Calculated properties

We ran HSE06 with spin-orbit coupling on monoclinic N2O4 (space group P21/c) and found that its conduction-band-edge spin splitting calculated with HSE06 is 0.000 meV, its HSE06+SOC band gap is 4.17 eV, its HSE06 spin splitting at the valence band maximum is 0.000 meV, its HSE06 linear spin-splitting constant α<sub>VBM</sub> is 0.00 eV Å, its linear-in-k spin-splitting parameter of the conduction band edge from HSE06 is 0.00 eV Å and its difference between the minimum direct gap and the fundamental gap (HSE06+SOC) is 0.06 eV.